Calculated properties

ScMnAsO in P4/nmm, no. 129 was studied in DFT (r2SCAN), where its electron density-of-states effective mass equals 4.3 mₑ, its conduction-band effective DOS at room temperature equals 2.2e+20 cm⁻³, its spacing of the two lowest conduction bands in the spin channel of the CBM equals 0.00 eV, its effective mass (holes) equals 0.73 mₑ, its hole DOS effective mass equals 3.6 mₑ and its valence band effective density of states Nv at room temperature equals 1.7e+20 cm⁻³.
Within DFT (r2SCAN), In3Al2P2As3 in Imm2, no. 44 is found to have a lowest ω_opt(Γ) (< 0 if imaginary) of 48.23 cm-1.
In3AlF6 in Fm-3m was studied in r2SCAN with spin–orbit coupling, where its r2SCAN+SOC band gap equals 2.50 eV.
LiSr2AsO in P4/mmm, no. 123 was studied in DFT-PBEsol, where its C44 equals 44.48 GPa, its Poisson's ratio (Voigt–Reuss–Hill average) equals 0.195, its vL (polycrystal) equals 5.125 km s⁻¹, its polycrystalline shear wave velocity equals 3.156 km s⁻¹ and its Debye temperature ΘD from the average sound velocity equals 378.4 K.
Within PET-OMAD-S (machine-learned potential), Ca3Pd2 in Immm, no. 71 is found to have a Hill-averaged shear modulus GH of 16.43 GPa, a Hill-averaged Young's modulus of 43.89 GPa, a Poisson's ratio (Voigt–Reuss–Hill average) of 0.336, a vL (polycrystal) of 3.844 km s⁻¹, a polycrystalline shear wave velocity of 1.911 km s⁻¹ and a Debye temperature ΘD from the average sound velocity of 219.6 K.
Cs2Ni3S4 in Fmmm, no. 69 (T/K = 600) was studied in DFT (r2SCAN), where its κL,a equals 2.0 W/m·K, its lattice contribution to the b-axis thermal conductivity equals 1.8 W/m·K and its κL along c equals 0.23 W/m·K.
Within DFT (r2SCAN), the SrZn5(10-10) surface in P6/mmm, no. 191 is found to have a work function Φ of 2.6 eV.
Within PBEsol+DMFT, half-Heusler ErNiSb in F-43m is found to have a max. long-lived d moment (PM state) of 0.000 μB and a maximum instantaneous local moment of a d shell of 0.952 μB.
Pr on Sr's site in Sr2GaAlSe5 in Cmc21 (site 4a at 0 0.12 0.38, in the growth that favours it most) was studied in r2SCAN+rVV10 with HSE06 band edges, where its ΔEf(q = +1) with the Fermi energy at the VBM equals -1.27 eV and its ΔEf(q = 0) with the Fermi energy at the VBM equals 0.97 eV.
Y2AgCuO4 in P-6m2, no. 187 was studied in DFT (r2SCAN), where its peak center of the strongest Raman line equals 606 cm-1, its % of total integrated Raman intensity in the dominant peak equals 44, its Raman scattering efficiency S of the strongest mode equals 170 ×10⁻⁹ per cm per sr, its Raman scattering efficiency integrated over the whole spectrum equals 380 ×10⁻⁹ per cm per sr and its orientationally averaged clamped-ion permittivity equals 4.63.
Rb3VCO8 in Cm was studied in DFT (r2SCAN), where its theoretical lowest direct bandgap equals 2.750 eV.
Within DFT (r2SCAN), Na2Mg2IO6 in C2/m, no. 12 is found to have a DOS at the Fermi level (SOC included) of 0.03 per eV per atom.
Ti5Ru6Sn in Immm, no. 71 was studied in DFT (r2SCAN) (remark: metallic, and in good metals electrons carry most of the heat), where its ratio of bulk modulus to shear modulus equals 1.91, its longitudinal speed of sound equals 6.53 km s⁻¹, its transverse elastic wave velocity vt equals 3.63 km s⁻¹, its average sound speed v_avg equals 4.04 km s⁻¹, its Debye temperature θD equals 491 K and its lower limit of lattice thermal conductivity equals 1.3 W/m·K.
Within DFT (r2SCAN), MgMn2AlGe2 in P4mm is found to have an occupation n_4p per Ge atom of 3.5 and a centroid of the occupied Ge 4p PDOS (EF = 0) of -3.42 eV.
Within r2SCAN shifted to the HSE06 gap, CsRbF3 in Cm is found to have a principal refractive index at 589 nm (54° from b) of 1.45, a principal refractive index at 589 nm (36° from b) of 1.45 and a refractive index at 589 nm in a direction 24° from the a axis of 1.78.
TlAs2O6 in P-31m, no. 162 (T/K = 300) was studied in DFT (r2SCAN), where its κph equals 5.7 W/m·K, its lattice thermal conductivity κl in the absence of isotopic disorder equals 5.7 W/m·K, its κph with boundary scattering for 100 nm grains equals 4.8 W/m·K, its phononic thermal diffusivity equals 2.5 mm²/s, its constant-volume heat capacity equals 2.31 MJ/(m³ K) and its anharmonic linewidth/frequency (heat-capacity-weighted, %) equals 1.5.
FeOF in Pmmn was studied in r2SCAN+U+rVV10, where its heat of formation equals -2.1 eV atom⁻¹.
Ti on Mo's site in 2H-MoS2 in P63/mmc was studied in r2SCAN+rVV10 with HSE06 band edges, where its unpaired electron number in the q = 0 state equals 0.00, its unpaired electron number in the q = -1 state equals 1 and its unpaired electron number in the q = -2 state equals 0.00.
Within r2SCAN+rVV10, ordered NbTe0.5Se1.5 in P-6m2, no. 187 is found to have a DOS at the Fermi level (SOC included) of 0.53 per eV per atom.
rutile MgF2 in P42/mnm (-3% biaxial strain in the (001) plane) was studied in CHGNet 0.3.0 (machine-learned potential), where its E_strain equals 10.47 meV atom⁻¹ and its mean biaxial stress (tension positive) equals -5.077 GPa.
CuZn2Al in Pmmn was studied in DFT (r2SCAN), where its closest Zn–Zn contact distance equals 2.59 Å and its dNN(Cu–Al) equals 2.60 Å.
Within DFT (r2SCAN), CaMgCu2Ge2 in P-3m1, no. 164 is found to have an elastic stiffness C11 of 181 GPa, an elastic stiffness C12 of 49.6 GPa, an elastic stiffness C13 of 35.9 GPa, an elastic stiffness C33 of 101 GPa, an elastic stiffness C44 of 37.3 GPa and an elastic stiffness C14 of 10.4 GPa.
Within hybrid DFT (HSE06), chalcopyrite zinc silicon diarsenide (pressurized to 6 GPa) is found to have a V/N of 20 Å^3/atom.
Within DFT (r2SCAN), CuAlTeS in I212121, no. 24 (T/K = 300) is found to have a κL,a of 4.4 W/m·K, a lattice contribution to the b-axis thermal conductivity of 3.9 W/m·K and a κL along c of 4.3 W/m·K.